## orthorhombic GaO (gallium(II) oxide) [Pnnm]
the learned potential PET-MAD, at its own relaxed structure and not DFT's results
volume in a learned potential, at its own relaxed structure: 14.66 Å³ per atom
formation energy in a learned potential, at its own relaxed structures: -1.707 eV per atom
energy above rivals in a learned potential, at its own relaxed structures: 38 meV per atom